Simulation summary

| Crystal | Symmetry | Method | Result |
|---|---|---|---|
| monoclinic Rb₂MoI₂Br₄ | #12 | r2SCAN+U+rVV10 | electron mass (along b) 1.1 m_e; electron mass (along c) 1.2 m_e |
| rhombohedral Y₂MgCoO₆ | #148 | r2SCAN+U | electron mass (in the ab plane) 7.4 m_e |